| compound | space group | theory | remark | total spin moment [μB per formula unit] |
|---|---|---|---|---|
| La2CuTiO6 | Pmc21, #26 | HSE06 | - | 0.00 |
| TiNb5Co8Ag2 | P2/m, #10 | PBEsol | another spin order may be lower | 4.28 |
| ZrAg4As3 | I4/mmm | r²SCAN+rVV10 | - | 0.00 |
| OsAlSb | Cmce, #64 | r²SCAN+rVV10 | - | 0.00 |
| SnVS4 | P-3m1, #164 | HSE06+D3(BJ) | another spin order may be lower | 1.00 |
| Nb2SiO7 | P-1, #2 | r2SCAN | - | 0.00 |
| Ti3IrPtIn3 | P-6, #174 | r2SCAN | - | 0.05 |
| Cr2AsPS8 | Cm | PBEsol+U+SOC | another spin order may be lower | 6.0 |
| CaNiSb2 | P4/nmm, #129 | r2SCAN | - | 0.00 |
| inverse Heusler Fe2CoSi | F-43m, #216 | r2SCAN | - | 5.23 |
| RbNpO3 | Pm-3m, #221 | r2SCAN | - | 0.00 |
| Ti2NbMo2Sb4 | C2/m | r2SCAN | - | 0.00 |